First-principles data

Within r2SCAN+rVV10, tetragonal Cu9Mg2GaSn4Te16 (P-4) is found to have a total spin moment of 0.00 μB per formula unit.